Computed values

Crystal & Space group & Method & Result \\
\hline
Hf7O16Si & P1, #1 & DFT (r2SCAN) & unit cell volume 538.6 Å³; number of atoms in the cell 48; volume per atom 11.22 Å³ \\
Ge2In2Te5 & P-3m1 & DFT (LDA) & unit cell volume (Z = 1) 244.9 Å³ \\
C2TaTi & P4/mmm, #123 & DFT (r2SCAN) & unit cell volume 42.60 Å³; number of formula units Z 1 \\
MoSeTe & P-6m2, #187 & r2SCAN+rVV10 & unit cell volume 138.1 Å³; number of atoms in the cell 6 \\
NiSi2 & Fm-3m & DFT-PBE & unit cell volume 161.8 Å³; number of formula units Z 4 \\
Br6Cs2PbSn & P4/mmm, #123 & PET-OMat-S (machine-learned potential) & unit cell volume 422.6 Å³; number of formula units Z 1; volume per atom 42.26 Å³ \\
O5SnW & I4mm, #107 & PET-MAD-S 1.6 (machine-learned potential) & unit cell volume 258.3 Å³; number of atoms in the cell 14 \\
Al5TaTi4 & P4/mmm, #123 & MACE-MPA-0 (machine-learned potential) & unit cell volume (10 atoms) 162.7 Å³ \\